{"compound": "orthorhombic Co4Cr2O9", "space_group": "Pbcn", "system": "(111) surface", "method": "r2SCAN", "surface energy [J/m²]": 1.85}
{"compound": "cubic GaIr2Mn", "space_group": "Fm-3m", "system": "(111) surface, terminated by a half layer of Ga, with Ir beneath", "method": "r2SCAN", "surface energy [J/m²]": 2.48}
{"compound": "orthorhombic sodium fluoroberyllate", "space_group": "Ama2", "system": "(011) surface", "method": "r2SCAN", "surface energy [J/m²]": 0.50}
{"compound": "Ba2CuMn2F14", "space_group": "C2/c", "system": "(001) surface", "method": "r²SCAN+U", "surface energy [J/m²]": 0.18}
{"compound": "orthorhombic Au2PRbSe4", "space_group": "I222", "system": "(010) surface, slab thickness = 8.0 Å", "method": "r²SCAN+SOC", "remark": "doubtful: it includes the strain energy of another functional's geometry", "surface energy [J/m²]": 0.11}
{"compound": "trigonal Ag2InNd2Sn", "space_group": "P3m1", "system": "(01-12) surface", "method": "r²SCAN+rVV10", "surface energy [J/m²]": 1.12}
{"compound": "hexagonal gadolinium(III) oxide", "space_group": "P-3m1", "system": "(11-20) surface, slab thickness = 7.4 Å", "method": "rigid-ion Morse (force field)", "surface energy [J/m²]": 1.21}
{"compound": "cubic BIr3Sc", "space_group": "Pm-3m", "system": "(221) surface", "method": "r2SCAN", "surface energy [J/m²]": 2.30}
{"compound": "monoclinic B3MoY", "space_group": "P21/m", "system": "(012) surface", "method": "r2SCAN", "surface energy [J/m²]": 2.31}
{"compound": "tetragonal B2MnMo2", "space_group": "P4/mbm", "system": "(221) surface", "method": "r2SCAN", "surface energy [J/m²]": 3.27}
{"compound": "Cr2C", "space_group": "Pbcn", "system": "(010) surface, ending in C over 2 Cr", "method": "r2SCAN", "surface energy [J/m²]": 2.69}
{"compound": "orthorhombic Ag2SnTe3", "space_group": "Imm2", "system": "(010) surface", "method": "r²SCAN+rVV10", "surface energy [J/m²]": 0.32}
{"compound": "tetragonal IrPt3Si2", "space_group": "P-4m2", "system": "(001) surface", "method": "r2SCAN", "surface energy [J/m²]": 2.08}
{"compound": "tetragonal BeCd3Se4", "space_group": "I-42m", "system": "(103) surface", "method": "r²SCAN+rVV10", "surface energy [J/m²]": 0.67}
{"compound": "tetragonal Ag4CdF16K2", "space_group": "P422", "system": "(112) surface", "method": "r2SCAN", "surface energy [J/m²]": 0.29}
{"compound": "gamma-sodium ferrite", "system": "(201) surface", "method": "r2SCAN", "surface energy [J/m²]": 1.08}
{"compound": "α-MnMoO4", "space_group": "C2/m", "system": "(110) surface", "method": "r2SCAN", "surface energy [J/m²]": 0.26}
{"compound": "hexagonal Nb3Se6Te2TiV", "space_group": "P63/mmc", "system": "(0001) surface", "method": "PBEsol", "surface energy [J/m²]": 0.70}
{"compound": "orthorhombic CaN2Sn", "space_group": "Pna21", "system": "(110) surface", "method": "r2SCAN", "remark": "may be polar", "surface energy [J/m²]": 1.41}
{"compound": "AlB2-type HfB2", "space_group": "P6/mmm", "system": "(11-22) surface", "method": "r2SCAN", "surface energy [J/m²]": 3.18}
{"compound": "orthorhombic uranium(V,VI) oxide", "space_group": "Cmmm", "system": "(100) surface, slab thickness = 3.5 Å", "method": "SevenNet-l3i5 (machine-learned potential)", "surface energy [J/m²]": 0.63}
{"compound": "orthorhombic Al2BeCoTi2", "space_group": "Cmcm", "system": "(110) surface", "method": "r2SCAN", "surface energy [J/m²]": 1.76}
{"compound": "Bi4Al2S9", "space_group": "P-3c1", "system": "(01-14) surface", "method": "r²SCAN+rVV10", "surface energy [J/m²]": 0.45}
{"compound": "hexagonal AuDyPt", "space_group": "P-62m", "system": "(10-11) surface", "method": "r2SCAN", "surface energy [J/m²]": 1.24}